Compound	Symmetry	Functional	Result
Cs₂Na₂B₁₀O₁₇	No. 15	r2SCAN	stiffness matrix element C44 46.0 GPa; stiffness matrix element C55 24.8 GPa; stiffness matrix element C66 12.4 GPa; stiffness matrix element C15 -17.0 GPa; stiffness matrix element C25 3.8 GPa; stiffness matrix element C35 -28.4 GPa
NbRh₅Zn₂	No. 139	r2SCAN	stiffness matrix element C11 362 GPa; stiffness matrix element C12 144 GPa; stiffness matrix element C13 188 GPa; stiffness matrix element C33 284 GPa; stiffness matrix element C44 149 GPa; stiffness matrix element C66 132 GPa
ZrO(SO₄)	No. 15	r2SCAN	stiffness matrix element C44 52.5 GPa; stiffness matrix element C55 39.5 GPa; stiffness matrix element C66 48.7 GPa; stiffness matrix element C15 -29.9 GPa; stiffness matrix element C25 -40.2 GPa; stiffness matrix element C35 -23.5 GPa
TaNb₁₄Ir	No. 65	r2SCAN	stiffness matrix element C11 272 GPa; stiffness matrix element C12 145 GPa; stiffness matrix element C13 144 GPa; stiffness matrix element C22 228 GPa; stiffness matrix element C23 190 GPa; stiffness matrix element C33 229 GPa
AuCu3-type TbTl₃	-	r2SCAN	stiffness matrix element C11 74.4 GPa; stiffness matrix element C12 46.2 GPa; stiffness matrix element C44 22.3 GPa
Mg₂ZnAs₂	No. 72	r2SCAN	stiffness matrix element C11 102 GPa; stiffness matrix element C12 46.3 GPa; stiffness matrix element C13 40.1 GPa; stiffness matrix element C22 86.9 GPa; stiffness matrix element C23 63.9 GPa; stiffness matrix element C33 91.2 GPa
Cs2UBr6	Fm-3m	r2SCAN+U	stiffness matrix element C11 15.6 GPa; stiffness matrix element C12 8.3 GPa; stiffness matrix element C44 6.8 GPa
Ta₄V₂C₃As₃	No. 15	r2SCAN	stiffness matrix element C44 168 GPa; stiffness matrix element C55 169 GPa; stiffness matrix element C66 118 GPa; stiffness matrix element C15 3.6 GPa; stiffness matrix element C25 3.8 GPa; stiffness matrix element C35 4.5 GPa
AgSO₄	No. 82	r2SCAN	stiffness matrix element C11 94.7 GPa; stiffness matrix element C12 -1.8 GPa; stiffness matrix element C13 20.9 GPa; stiffness matrix element C33 27.7 GPa; stiffness matrix element C44 19.6 GPa; stiffness matrix element C66 30.4 GPa
Ti₃Ir₂Pt	No. 65	r2SCAN	stiffness matrix element C11 321 GPa; stiffness matrix element C12 200 GPa; stiffness matrix element C13 173 GPa; stiffness matrix element C22 319 GPa; stiffness matrix element C23 175 GPa; stiffness matrix element C33 361 GPa
PdRh₃Te₈	No. 12	r2SCAN+rVV10	stiffness matrix element C11 66.2 GPa; stiffness matrix element C12 35.5 GPa; stiffness matrix element C13 36.6 GPa; stiffness matrix element C22 117 GPa; stiffness matrix element C23 57.7 GPa; stiffness matrix element C33 123 GPa
Ba₆RhPdAu₂	No. 146	r2SCAN	stiffness matrix element C15 -0.7 GPa
LiAuI₄	No. 14	r2SCAN+rVV10	stiffness matrix element C44 8.8 GPa; stiffness matrix element C55 9.6 GPa; stiffness matrix element C66 7.5 GPa; stiffness matrix element C15 -4.6 GPa; stiffness matrix element C25 4.0 GPa; stiffness matrix element C35 -0.2 GPa
ThAg₂	No. 191	r2SCAN	stiffness matrix element C11 162 GPa; stiffness matrix element C12 75.3 GPa; stiffness matrix element C13 58.9 GPa; stiffness matrix element C33 116 GPa; stiffness matrix element C44 32.5 GPa
BaCaZn2Ge2	P-3m1	r2SCAN	stiffness matrix element C11 126 GPa; stiffness matrix element C12 21.2 GPa; stiffness matrix element C13 29.6 GPa; stiffness matrix element C33 61.0 GPa; stiffness matrix element C44 36.7 GPa; stiffness matrix element C14 7.1 GPa
Cr₃MnPt₁₂	No. 123	r2SCAN	stiffness matrix element C11 327 GPa; stiffness matrix element C12 187 GPa; stiffness matrix element C13 189 GPa; stiffness matrix element C33 324 GPa; stiffness matrix element C44 114 GPa; stiffness matrix element C66 111 GPa
AgMoF₆	No. 2	r2SCAN+U	stiffness matrix element C45 1.5 GPa; stiffness matrix element C46 2.6 GPa; stiffness matrix element C56 -3.6 GPa
C4H8ErNO8	P21	r2SCAN+rVV10	stiffness matrix element C11 93.3 GPa; stiffness matrix element C12 28.3 GPa; stiffness matrix element C13 33.4 GPa; stiffness matrix element C22 50.5 GPa; stiffness matrix element C23 29.9 GPa; stiffness matrix element C33 68.4 GPa
BaSrGa	I4mm	r2SCAN+rVV10	stiffness matrix element C11 39.4 GPa; stiffness matrix element C12 13.0 GPa; stiffness matrix element C13 10.8 GPa; stiffness matrix element C33 23.9 GPa; stiffness matrix element C44 10.2 GPa; stiffness matrix element C66 19.7 GPa
C3H10ClN3S	P-1	r2SCAN+rVV10	stiffness matrix element C44 3.9 GPa; stiffness matrix element C55 9.2 GPa; stiffness matrix element C66 11.6 GPa; stiffness matrix element C14 -1.3 GPa; stiffness matrix element C15 5.6 GPa; stiffness matrix element C16 -0.3 GPa
PbSn(PO₄)₂	No. 14	r2SCAN	stiffness matrix element C46 0.1 GPa
La5RuGa2	Pbam	r2SCAN	stiffness matrix element C44 26.6 GPa; stiffness matrix element C55 15.1 GPa; stiffness matrix element C66 16.7 GPa
Ca₃Ni₇Al₂	No. 166	r2SCAN	stiffness matrix element C11 167 GPa; stiffness matrix element C12 62.9 GPa; stiffness matrix element C13 68.0 GPa; stiffness matrix element C33 196 GPa; stiffness matrix element C44 47.8 GPa; stiffness matrix element C14 11.1 GPa
Ba₃MgGe₂	No. 72	r2SCAN	stiffness matrix element C11 40.4 GPa; stiffness matrix element C12 21.8 GPa; stiffness matrix element C13 8.1 GPa; stiffness matrix element C22 45.9 GPa; stiffness matrix element C23 22.2 GPa; stiffness matrix element C33 46.7 GPa